## Zr2V4Ge3C3 (C2/c, No. 15)
r2SCAN meta-GGA results
ρ × λ (worst axis): 37.0 ×10⁻¹⁶ Ω m²

## Co3MnO8 (P6_3mc, No. 186)
r²SCAN+U results
average phonon frequency of the Co atoms: 353 cm-1
average phonon frequency of the Mn atoms: 318 cm-1
average phonon frequency of the O atoms: 508 cm-1

## Li2TcF7 (C2/c, No. 15)
r²SCAN shifted to the HSE06 gap results
absorption threshold for vertical transitions at α = 1 μm⁻¹: 3.96 eV
calculated absorption edge offset above Eg: 0.16 eV
absorption threshold for vertical transitions at α = 10 μm⁻¹: 6.25 eV
α at 589 nm (direct transitions only): 0.00 per μm
maximum theoretical PV efficiency for a 0.5-micrometer-thick absorber (direct absorption only): 0.1 %

## Ba6Bi3P (P2_1/c, No. 14)
r²SCAN+rVV10 results
energy above the convex hull: 51 meV/atom
cohesive energy per atom: 3.60 eV per atom
density ρ: 5.31 g/cm^3
energy of formation including the spin-orbit interaction: -1.143 eV per atom

## Fm-3m TiN(100) on I4/mmm Ca4Bi2O(001)
r²SCAN+rVV10 with HSE06 band edges results
remark: this method failed a lab check: a barrier's change between two metals on one substrate
n-type barrier height: 0.447 eV
p-type barrier height: 0.476 eV

## Ta2Ir5Mn (Amm2, No. 38)
rSCAN results
electronic density of states near the Fermi level (within about 0.2 eV): 0.413 states/eV per atom
DOS spin polarization near EF: 9.51 %
highest spin moment of any atom: 3.494 Bohr magnetons

## Zr2MnGa (P4/mmm)
r2SCAN meta-GGA results
gallium 4p occupation number per atom: 2.3
Ga 4p-band center vs. EF (occupied states): -2.63 eV

## Na2SiSeO6 (R3), +1.5% biaxial strain in the (11-20) plane
HSE06 hybrid DFT results
calculated minimum direct band gap: 5.123 eV
E(ε) − E(0): 2.829 meV/atom
mean biaxial stress (tension positive): 3.132 GPa

## BaMg2Bi2 (Pnma), (011) surface
r2SCAN meta-GGA results
surface energy: 0.51 J m-2

## MnRhSi (Pnma, No. 62)
r²SCAN + spin-orbit coupling results
Rh orbital moment for magnetization along the a axis: 0.010 Bohr magnetons

## MnTeI (Pmmn, No. 59)
HSE06 hybrid DFT results
calculated single-spin-channel band gap: 1.97 eV

## CaYMn2O6 (Pmc21)
r²SCAN+U results
ΔHf: -2.81 eV per atom